Computed values

r2SCAN+rVV10 gives Ag(001) in contact with Sn-terminated Ti₂SnC(0001) a work of separation of 1.98 J/m², a work of adhesion (at most twice the metal's surface energy) of 1.98 J/m², a contact angle of 58 degrees and a spacing of 2.42 Å.

r2SCAN0 predicts that perovskite ScNdO₃ has an energy of formation of -3.88 eV per atom.

r2SCAN+SOC predicts that holes in NbGaO₄ (C2/m, No. 12) has a Seebeck coefficient at 900 K (doping 1e+18 per cm³) of 849 μV/K, a Seebeck coefficient at 900 K (doping 1e+19 per cm³) of 651 μV/K, a Seebeck coefficient at 900 K (doping 1e+20 per cm³) of 452 μV/K and a Seebeck coefficient at 900 K (doping 1e+21 per cm³) of 255 μV/K.

r2SCAN+rVV10 shifted to the HSE06 gap predicts that CuTlRbBr₆ (P1, No. 1) has a calculated onset above band gap of 0.00 eV, an onset of direct absorption at 10 per μm of 2.06 eV and an efficiency of an ideal solar cell 0.5 μm thick by direct absorption of 20.0 %.

HSE06+SOC gives electrons in V2O5 (C2/m) a Seebeck coefficient at 900 K (doping 1e+18 per cm³) of -775 μV/K, a Seebeck coefficient at 900 K (doping 1e+19 per cm³) of -577 μV/K, a Seebeck coefficient at 900 K (doping 1e+20 per cm³) of -379 μV/K and a Seebeck coefficient at 900 K (doping 1e+21 per cm³) of -185 μV/K.

r2SCAN+rVV10 predicts that dehydroxylated pyrophyllite (Al₂Si₄O₁₁) has a bulk over shear modulus of 1.50, a longitudinal sound speed of 6.41 km/s, a transverse sound speed of 3.81 km/s, a mean sound speed of 4.22 km/s, a Debye temperature of 537 K and a minimum lattice thermal conductivity of 1.4 W/(m K).

HSE06+BSE predicts that Na3ClBr2 (P-3m1) (at 0.5 GPa) has a refractive index at 589 nm with excitons of 1.869.

DFT-PBEsol gives Li₃SbSe₂S₂ (Fmm2, No. 42) (remark: doubtful) a hole mass (harmonic mean over directions) of 0.671 m_e.

vdW-DF2 gives AgCu₃V₆ (Amm2, No. 38) (-1% biaxial strain in the (100) plane) a calculated band gap of 0.00 eV.

r2SCAN+SOC gives SrPd (Cmcm) (remark: The undoped crystal's own electrons and holes change the coefficient by 10 μV/K or more up to 10²¹ per cm³ at 300 K, up to 10²¹ at 600 K and up to 10²¹ at 900 K, and the second set's often at heavier doping and lower temperature too. Those values, of which some even have their sign reversed, hang on the overlap, and on giving electrons and holes the same relaxation time) a undoped conductivity over relaxation time (300 K) of 69 ×10¹⁸ per Ω m s, a undoped conductivity over relaxation time (600 K) of 88 ×10¹⁸ per Ω m s and a undoped conductivity over relaxation time (900 K) of 110 ×10¹⁸ per Ω m s.

DFT (r2SCAN) predicts that SnAu₃Ba₄ (Pmm2, No. 25) has a wavelength (dip in reflectance) of 400 nm and a reflectance (dip in reflectance) of 27 %.

r2SCAN and r2SCAN+rVV10 predicts that Se2S (C2) (remark: signs depend on the cell's orientation) has an ions' part of the Pockels coefficient (r61) of 2.42 pm/V, an ions' part of the Pockels coefficient (r12) of 2.04 pm/V, an ions' part of the Pockels coefficient (r22) of 0.94 pm/V, an ions' part of the Pockels coefficient (r43) of 1.25 pm/V, an ions' part of the Pockels coefficient (r63) of 1.57 pm/V and an ions' part of the Pockels coefficient (r32) of 0.41 pm/V.